First-principles data

## CaRu2B2 in Fddd
r²SCAN results
ρ_calc: 6.06 g/cc
energy relative to competing phases: 17 meV per atom
cohesive energy: 5.80 eV per atom
DOS at the Fermi level: 0.51 per eV per atom

## monoclinic ordered CoSi0.5Ge0.5 in C2/m, superlattice with a 2 + 2 repeat
r²SCAN results
DOS near E_F (about ±0.4 eV): 0.590 states/eV per atom

## trigonal PtS8Sn2V in P-3m1, spins antiparallel between neighbouring (0001) planes
HSE results
largest atomic spin magnetic moment: 1.432 Bohr magnetons

## anticotunnite lithia, +2.4% biaxial (001) strain at constant perpendicular cell length
rigid-ion Morse (force field) results
elastic strain energy: 4.682 meV per atom
mean biaxial stress (tension positive): 3.725 GPa

## Tl2ScGaCl6 in R-3
r²SCAN+rVV10 results
m* of holes parallel to the (001) plane: 1.2 mₑ
hole effective mass along the c axis: 1.6 mₑ

## monoclinic Cu2Se3Zr in P21/m
HSE results
calculated minimum vertical gap between the valence and conduction bands: 1.09 eV
calculated electronic band gap E_g with SOC included: 1.01 eV

## orthorhombic Lu2S5Sn in Imm2, temperature: 300
Boltzmann equation in r²SCAN results
orientation-averaged phonon thermal conductivity at 300 K from r²SCAN Boltzmann transport calculations: 4.80 W m-1 K-1
smallest principal value of the lattice thermal conductivity tensor at 300 K calculated with the r²SCAN functional: 2.31 W m-1 K-1
r2SCAN anisotropy ratio (max/min) of the lattice thermal conductivity κ_L at 300 K: 3.4
mode-averaged phonon linewidth normalized by frequency at 300 K with the r2SCAN meta-GGA: 1.7 %
proportion of κ_L due to wave-like phonon tunnelling at 300 K (Boltzmann equation, r2SCAN): 2.03 %

## KHgCrF6 in P-31c
r²SCAN+U results
main component V_zz of the EFG tensor at K: -0.198 ×10²¹ V/m²
EFG asymmetry (K): 0.01
magnitude of the K quadrupole coupling constant: 0.289 MHz
max. NQR freq. (K): 0.145 MHz
main component V_zz of the EFG tensor at Cr: 0.26 ×10²¹ V/m²
EFG asymmetry (Cr): 0.03